Calculated properties

InRu2Sn (P4/mmm) by PET-OMAD-S (machine-learned potential) -> volume of the unit cell 64.73 Å³, number of formula units Z 1
B4Cr3 (Immm) by r2SCAN0 -> volume of the unit cell (Z = 2) 121.7 Å³
ZrTa5Pt2 (P-4m2) by MACE-MPA-0 (machine-learned potential) -> volume of the unit cell 140.4 Å³, number of atoms in the cell 8, volume per atom 17.54 Å³
Al3GaN4 (P-43m) by GGA-PBEsol -> volume of the unit cell 85.58 Å³, number of formula units Z 1, volume per atom 10.70 Å³
Bi2LiPdSn2 (F222) by GGA-PBE -> volume of the unit cell (24 atoms) 569.0 Å³
fluorite-type AuIn2 by LDA -> volume of the unit cell (12 atoms) 270.3 Å³
Br6CsHTc (P-1) by r2SCAN+rVV10 -> volume of the unit cell (Z = 1) 261.8 Å³, volume per atom 29.09 Å³
FO7Ta3 (Imm2) by r²SCAN -> volume of the unit cell (Z = 4) 534.6 Å³
BiFO5Po2 (P3m1) by r²SCAN -> volume of the unit cell (Z = 1) 127.6 Å³, volume per atom 14.18 Å³
Ag3Cd (Pm-3m) by GGA-PBEsol -> volume of the unit cell 69.37 Å³, number of formula units Z 1
strontium molybdate(VI) (P2_1/m) by HSE -> volume of the unit cell (12 atoms) 187.7 Å³
Pd6CuAl2 (Fmmm) by PET-MAD-S 1.6 (machine-learned potential) -> volume of the unit cell (36 atoms) 510.8 Å³
EuSi2 (I4/mmm) by PET-OMat-S (machine-learned potential) -> volume of the unit cell 147.5 Å³, number of atoms in the cell 6
AsGa4Sb3 (Amm2) by SevenNet-l3i5 (machine-learned potential) -> volume of the unit cell 446.0 Å³, number of atoms in the cell 16, volume per atom 27.88 Å³
MoN2Ti (P312) by optB88-vdW -> volume of the unit cell (Z = 3) 118.8 Å³
FeH8Mg2Sr (P-3m1) by GGA-PBE -> volume of the unit cell 115.1 Å³, number of atoms in the cell 12
Ba3RuO6 (C2/m) by GGA-PBEsol -> volume of the unit cell 324.5 Å³, number of atoms in the cell 20
Y4Pt6ZnPdCd4 (Cm) by PET-MAD-S 1.6 (machine-learned potential) -> volume of the unit cell (Z = 2) 642.0 Å³
In3PAs2 (P3m1) by PET-OMat-S (machine-learned potential) -> volume of the unit cell 171.4 Å³, number of formula units Z 1, volume per atom 28.56 Å³
CoCuF6Mn (C2) by r2SCAN+U -> volume of the unit cell 212.0 Å³, number of formula units Z 2
BiDyRh2 (Fm-3m) by r²SCAN -> volume of the unit cell (16 atoms) 304.0 Å³
AlNi2Zr (Fm-3m) by vdW-DF2 -> volume of the unit cell (16 atoms) 243.5 Å³
AlCeNi (P-62m) by r²SCAN -> volume of the unit cell (Z = 3) 164.4 Å³, volume per atom 18.27 Å³
Al2Ir (P4/mmm) by WC -> volume of the unit cell (3 atoms) 50.88 Å³